Task: estimate the r²SCAN result for tetragonal Ca2PdPt4Ga3 (P-4m2, no. 115).
Answer: real part of the dielectric function at 633 nm -5.6 and imaginary permittivity ε″ at 633 nm 17

Task: estimate the r²SCAN+U result for monoclinic NaBa2Ni3O6 (C2/m, no. 12).
Answer: Bader volume averaged over Na sites 7.6 Å^3, Bader volume averaged over Ba sites 23.3 Å^3, Bader volume averaged over Ni sites 11.1 Å^3 and Bader volume averaged over O sites 13.3 Å^3

Task: estimate the r²SCAN result for a (30-1) slab of monoclinic Y4ZrRu2N (C2/c, no. 15).
Answer: surface energy per unit area 1.38 J/m2

Task: estimate the r²SCAN result for orthorhombic Ti5AuSn3 (Ima2, no. 46).
Answer: number of 5p electrons per tin atom in filled states 3.2 and centre of gravity of the occupied Sn 5p states with respect to the Fermi energy -2.89 eV

Task: estimate the r²SCAN result for monoclinic Li3PaPu2S6 (C2/m, no. 12).
Answer: electronic density of states N(E_F) with SO coupling 0.55 per eV per atom

Q: What does r²SCAN+rVV10 give for the tetragonal CdSnAs2 (100)/tetragonal CdZnTe2 (001) [zincblende (100)] interface, coincidence cell 3?
A: The interface separation work (W_sep) is 1.18 J/m2 and the distance between the closest film and substrate atoms is 2.45 angstrom.

Q: What does r²SCAN give for monoclinic CaAg2(SeO3)2 (C2/m, no. 12) (remark: elastically unstable)?
A: The elastic constant C44 is -1.3 GPa, the elastic constant C55 is 32.8 GPa, the elastic constant C66 is 9.6 GPa, the elastic constant C15 is 32.6 GPa, the elastic constant C25 is -1.9 GPa and the elastic constant C35 is -1.1 GPa.

Q: What does PBE0 give for the La_Hf–B_Si complex in tetragonal hafnium silicate (HfSiO4) (I41/amd, no. 141)?
A: The ε(-/0) − E_v is 2.00 eV and the ε(2-/-) − E_v is 2.23 eV.

Q: What does r²SCAN+rVV10 shifted to the HSE06 gap give for Rb2K2BeAs2 (R-3m)?
A: The n(E ⊥ c) at 589 nm is 2.34 and the refractive index n_c at 589 nm is 2.87.

Task: estimate the GGA-PBEsol result for orthorhombic LaCuGa2Al (Imm2, no. 44).
Answer: DOS within ~0.2 eV of E_F 0.272 states/eV per atom, G_VRH 53.87 GPa, VRH Young's modulus 134.7 GPa, orientationally averaged unscreened plasma frequency 4.317 eV, direction-averaged resistivity scaling figure of merit (ρ_0λ) 18.93 10⁻¹⁶ Ω m² and polycrystalline Poisson's ratio ν (Hill average) 0.250

Task: estimate the r²SCAN+rVV10 result for triclinic Cs2Hg3Sn2S8 (P-1, no. 2).
Answer: ΔH_f -0.67 eV/atom

Q: What does r²SCAN+rVV10 give for monoclinic Cu2ScTe3 (C2/m, no. 12)?
A: The interband part of Im ε(ω) at a photon energy of 0.5 eV is 30, the interband part of Im ε(ω) at a photon energy of 0.75 eV is 16, the interband part of Im ε(ω) at a photon energy of 1 eV is 7.0, the interband part of Im ε(ω) at a photon energy of 1.25 eV is 3.4, the interband part of Im ε(ω) at a photon energy of 1.5 eV is 4.6 and the interband part of Im ε(ω) at a photon energy of 2 eV is 7.0.

Q: What does r²SCAN+rVV10 shifted to the HSE06 gap give for trigonal Tb2SiI2 (P-3m1, no. 164) (remark: 4f levels left out)?
A: The calculated excess of the optical onset over the energy gap is 0.42 eV, the absorption threshold for vertical transitions at α = 10 μm⁻¹ is 0.78 eV and the photovoltaic efficiency limit of a 0.5 μm film from direct optical transitions is 4.8 %.

Q: What does r²SCAN+rVV10 give for monoclinic Sr2Cu (C2/m, no. 12)?
A: The bulk modulus B_0 is 17 GPa.

Task: estimate the r²SCAN result for rhombohedral BaPtAgIn (R3m, no. 160) (remark: metallic, and in good metals electrons carry most of the heat).
Answer: B/G 2.54, P-wave velocity V_P 3.10 km s⁻¹, transverse elastic wave velocity v_t 1.57 km s⁻¹, Debye velocity 1.76 km s⁻¹, characteristic Debye temperature Θ 175 K and minimum lattice thermal conductivity κ_min 0.39 W/m-K

Q: What does vdW-DF-cx give for a (11-20) slab of rhombohedral MoPd3 (R-3m, no. 166) (t_film = 4.1 Å)?
A: The DOS within ~0.2 eV of E_F is 1.343 states/eV per atom.